DFT results

DFT-HSE06 gives Li2BeSnSe4 in I-4 (at 1 GPa) a calculated electronic band gap of 2.93 eV.